DFT results

Ga₃HgAgBa (space group P6₃/mmc) was studied in r2SCAN (remark: doubtful), where its energy of mixing from BaAg2Ga3 and BaHg2Ga3 in the P6/mmm structure equals -0.781 meV/atom.